DFT-r2SCAN run on Sc2Ag4In (R-3m) finished: Re ε_r at 633 nm wavelength = -0.59, imaginary part of the dielectric constant at a wavelength of 633 nm = 16